Computed values

Compound & Symmetry & Method & Remark & E$_{mix}$ (ref. CdS and ZnS, both Fm$\bar{3}$m) [meV atom⁻¹] \\
\hline
ordered Zn$_{0.5}$Cd$_{0.5}$S & P4/mmm, #123 & SevenNet-0 (machine-learned potential) & doubtful: the cell and its end members may not have kept one structure & 40.55 \\